- VMg₂O₄ (I4₁/amd, tetragonal): r²SCAN+DMFT at 600 K, paramagnetic largest DMFT instantaneous on-site magnetic moment (z component) 1.51 Bohr magnetons, largest long-time local moment (z component, paramagnetic DMFT) 0.97 Bohr magnetons